First-principles data

[r2SCAN] Ag1 Au3 Pd4 (space group P2/m): calculated band gap with spin-orbit coupling = 0.00 eV
[PET-MAD-S 1.6 (machine-learned potential)] As1 Nb1 V2 (space group Cmcm): formation energy = -0.45 eV/atom